compound	method	remark	result
Fm-3m TaC(100) on Fd-3m LaMg2(100)	r2SCAN+rVV10	-	work of interfacial separation 2.03 J/m²; smallest cross-interface atomic separation 2.21 angstrom; ΔΦ (film relative to the substrate) 0.111 eV
film of R-3m RbYS2 (10-14) on P6_3/mmc tungsten diselenide (0001)	r2SCAN+rVV10	-	work of interfacial separation 0.322 J/m²; smallest cross-interface atomic separation 3.50 angstrom; interface dipole Δ -0.296 eV
Pm-3m Sr3BiN(110) on Cmc21 Si2N2O(110)	r2SCAN+rVV10	-	work of interfacial separation 1.77 J/m²; smallest cross-interface atomic separation 1.72 angstrom; interface dipole Δ -2.76 eV
film of R32 nickel subsulfide (10-11) on P6_3/mmc BaAgP (10-10)	r2SCAN+rVV10	this method failed a lab check: work of separation	work of interfacial separation 0.842 J/m²